Sr2SnGeSe5 (space group Cmc21) / r2SCAN+rVV10 / elastic constant C$_{44}$: 16.9 GPa / elastic constant C$_{55}$: 34.7 GPa / elastic constant C$_{66}$: 25.4 GPa
ZnSc$_2$(SeO$_3$)$_4$ (space group Pc) / DFT-r2SCAN / elastic constant C$_{46}$: -4.3 GPa
SrLaCoO4 (space group I4mm) / r2SCAN+U / elastic constant C$_{11}$: 325 GPa / elastic constant C$_{12}$: 63.5 GPa / elastic constant C$_{13}$: 97.0 GPa / elastic constant C$_{33}$: 293 GPa / elastic constant C$_{44}$: 79.9 GPa / elastic constant C$_{66}$: 84.1 GPa
La$_2$Ru$_2$Al$_3$ (space group C2/m) / DFT-r2SCAN / elastic constant C$_{46}$: -8.8 GPa